Q: What does r²SCAN give for O5Sb2Sr2 (Pnma)?
A: The electron effective mass mn* (density of states) is 1.7 mₑ, the effective density of states in the conduction band at room temperature is 5.8e+19 per cm³, the E_CB2 − E_CB1 is 0.00 eV, the valence-band hole effective mass is 0.93 mₑ, the effective hole mass for density of states calculations is 2.1 mₑ and the valence-band effective DOS at room temperature is 7.6e+19 per cm³.

Q: What does r²SCAN give for ytterbium dioxide (YbO2) (C2/m)?
A: The electron effective mass mn* (density of states) is 16 mₑ, the effective density of states in the conduction band at room temperature is 1.7e+21 per cm³, the separation between the lowest conduction band and the next one of the same spin is 0.00 eV, the valence-band hole effective mass is 13 mₑ, the effective hole mass for density of states calculations is 8.7 mₑ and the valence-band effective DOS at room temperature is 6.5e+20 per cm³.

Q: What does r²SCAN+rVV10 give for CsMnNpS3 (cesium manganese neptunium sulfide) (P2_1/m)?
A: The electron effective mass mn* (density of states) is 1.9 mₑ, the effective density of states in the conduction band at room temperature is 6.6e+19 per cm³, the separation between the lowest conduction band and the next one of the same spin is 0.14 eV, the valence-band hole effective mass is 0.86 mₑ, the effective hole mass for density of states calculations is 3.5 mₑ and the valence-band effective DOS at room temperature is 1.6e+20 per cm³.

Q: What does r²SCAN+rVV10 give for KCu2VBr8 (potassium copper vanadium bromide) (P-1)?
A: The electron effective mass mn* (density of states) is 4.8 mₑ, the effective density of states in the conduction band at room temperature is 2.7e+20 per cm³, the separation between the lowest conduction band and the next one of the same spin is 0.01 eV, the valence-band hole effective mass is 7.5 mₑ, the effective hole mass for density of states calculations is 5.4 mₑ and the valence-band effective DOS at room temperature is 3.2e+20 per cm³.

Task: estimate the r²SCAN result for calcium zinc oxysulfide (CaZnOS) (Cmc2_1).
Answer: electron effective mass mn* (density of states) 0.32 mₑ, effective density of states in the conduction band at room temperature 4.4e+18 per cm³, E_CB2 − E_CB1 1.33 eV, valence-band hole effective mass 0.67 mₑ, effective hole mass for density of states calculations 0.99 mₑ and valence-band effective DOS at room temperature 2.5e+19 per cm³

Task: estimate the r²SCAN result for IrNa4O6Sb (C2).
Answer: electron effective mass mn* (density of states) 0.49 mₑ, effective density of states in the conduction band at room temperature 8.7e+18 per cm³, E_CB2 − E_CB1 1.41 eV, valence-band hole effective mass 8.2 mₑ, effective hole mass for density of states calculations 11 mₑ and valence-band effective DOS at room temperature 9.4e+20 per cm³

Task: estimate the r²SCAN result for LaY3(BO3)4 (R32).
Answer: electron effective mass mn* (density of states) 13 mₑ, effective density of states in the conduction band at room temperature 1.1e+21 per cm³, E_CB2 − E_CB1 0.00 eV, valence-band hole effective mass 2.4 mₑ, effective hole mass for density of states calculations 2.1 mₑ and valence-band effective DOS at room temperature 7.6e+19 per cm³

Task: estimate the r²SCAN+rVV10 result for RbNiPaSe3 (rubidium nickel protactinium selenide) (Cmcm).
Answer: electron effective mass mn* (density of states) 23 mₑ, effective density of states in the conduction band at room temperature 2.7e+21 per cm³, E_CB2 − E_CB1 0.00 eV, valence-band hole effective mass 3.0 mₑ, effective hole mass for density of states calculations 6.4 mₑ and valence-band effective DOS at room temperature 4e+20 per cm³

Task: estimate the r²SCAN result for Fe2Si3 (iron silicide) (Pbcn).
Answer: electron effective mass mn* (density of states) 2.9 mₑ, effective density of states in the conduction band at room temperature 1.3e+20 per cm³, E_CB2 − E_CB1 0.00 eV, valence-band hole effective mass 0.41 mₑ, effective hole mass for density of states calculations 0.43 mₑ and valence-band effective DOS at room temperature 7.2e+18 per cm³

Q: What does r²SCAN give for NaBiHgF6 (sodium bismuth mercury fluoride) (P3)?
A: The electron effective mass mn* (density of states) is 3.1 mₑ, the effective density of states in the conduction band at room temperature is 1.3e+20 per cm³, the E_CB2 − E_CB1 is 2.51 eV, the valence-band hole effective mass is 2.3 mₑ, the effective hole mass for density of states calculations is 2.1 mₑ and the valence-band effective DOS at room temperature is 7.9e+19 per cm³.

Task: estimate the r²SCAN result for Ce2CuS5Sb (Ima2).
Answer: electron effective mass mn* (density of states) 30 mₑ, effective density of states in the conduction band at room temperature 4.2e+21 per cm³, separation between the lowest conduction band and the next one of the same spin 0.00 eV, effective hole mass for density of states calculations 24 mₑ, valence-band effective DOS at room temperature 2.9e+21 per cm³ and energy separation to the next valence band of the same spin 0.01 eV

Q: What does r²SCAN+U give for As2FeK3O6 (P-3m1)?
A: The electron effective mass mn* (density of states) is 7.1 mₑ, the effective density of states in the conduction band at room temperature is 4.7e+20 per cm³, the separation between the lowest conduction band and the next one of the same spin is 0.01 eV, the valence-band hole effective mass is 1.4 mₑ, the effective hole mass for density of states calculations is 1.4 mₑ and the valence-band effective DOS at room temperature is 4.1e+19 per cm³.